First-principles data

- SnSe2 (space group I-42d): DFT-HSE06 minimum optical phonon frequency ω$_{min}$ at the Γ point (imaginary modes negative) 41.85 cm-1
- BeZn2Se3 (space group Imm2): DFT-PBEsol minimum optical phonon frequency ω$_{min}$ at the Γ point (imaginary modes negative) 70.31 cm-1, isotropic average of the lattice thermal conductivity tensor at 300 K 16.92 W/(m K), orientation-averaged phonon thermal conductivity at 300 K for isotopically pure material 18.17 W/(m K)
- AgMnO2 (space group C2/m), -1% biaxial strain in the (100) plane: PET-OMat-S (machine-learned potential) (remark: not the ground state) minimum optical phonon frequency ω$_{min}$ at the Γ point (imaginary modes negative) 77.68 cm-1
- silicon monotelluride (space group Cmc2$_1$, no. 36), (010)-plane biaxial strain: -3%: rev-vdW-DF2 minimum optical phonon frequency ω$_{min}$ at the Γ point (imaginary modes negative) 58.31 cm-1